{"compound": "rhombohedral Ga5PN3Sb", "space_group": "R3m, no. 160", "method": "HSE12s", "cell volume V (hexagonal axes) [Å³]": 485.2, "number of atoms in the cell": 30}
{"compound": "(Se4)(SO3F)2", "space_group": "P-1", "method": "HSE06+D3", "cell volume V [Å³]": 238.1, "number of atoms in the cell": 14}
{"compound": "tetragonal dinickel boride", "space_group": "I4/mcm, no. 140", "method": "LDA", "cell volume V (12 atoms) [Å³]": 98.87}
{"compound": "1T-TiSSe", "space_group": "P3m1", "method": "rVV10", "cell volume V [Å³]": 63.25, "number of formula units Z": 1}
{"compound": "rhombohedral In4PBiSb2", "space_group": "R3m, no. 160", "method": "HSE06", "cell volume V (hexagonal axes) [Å³]": 800.9, "number of formula units Z": 3}
{"compound": "rhombohedral AgAlSiO4", "space_group": "R3c, no. 161", "method": "HSE06", "cell volume V (hexagonal axes, 126 atoms) [Å³]": 2297}
{"compound": "orthorhombic silver bismuth disulfide", "space_group": "Pnma, no. 62", "method": "r²SCAN+D4", "cell volume V [Å³]": 395.5, "number of formula units Z": 4, "volume per atom [Å³]": 24.72}
{"compound": "rhombohedral LiCa3RuO6", "space_group": "R-3c, no. 167", "method": "r2SCAN", "cell volume V (hexagonal axes) [Å³]": 786.7, "number of atoms in the cell": 66}
{"compound": "ZrPd8", "space_group": "I4/mmm", "method": "EAM (force field)", "cell volume V (Z = 2) [Å³]": 283.1}
{"compound": "tetragonal PbHgF4", "space_group": "I41/amd, no. 141", "method": "r²SCAN+rVV10", "cell volume V (Z = 4) [Å³]": 369.6}
{"compound": "cubic Pd4In3GaSn4", "space_group": "P-43m, no. 215", "method": "HSE06", "cell volume V [Å³]": 259.0, "number of formula units Z": 1}
{"compound": "rhombohedral Li2Cl3", "space_group": "R-3c, no. 167", "method": "WC", "cell volume V (hexagonal axes) [Å³]": 566.3, "number of formula units Z": 6}
{"compound": "Zn4Se2STe", "space_group": "Cm", "method": "Stillinger-Weber (force field)", "cell volume V [Å³]": 377.6, "number of atoms in the cell": 16}
{"compound": "tetragonal Ba2FeO3I", "space_group": "P4/nmm, no. 129", "method": "r²SCAN+rVV10", "cell volume V (Z = 2) [Å³]": 285.2}
{"compound": "orthorhombic TlNbWO6", "space_group": "Ima2, no. 46", "method": "r2SCAN", "cell volume V [Å³]": 569.2, "number of atoms in the cell": 36, "volume per atom [Å³]": 15.81}
{"compound": "HfAu2Cu", "space_group": "P4/mmm", "method": "PET-OMat-S (machine-learned potential)", "cell volume V (Z = 1) [Å³]": 68.43, "volume per atom [Å³]": 17.11}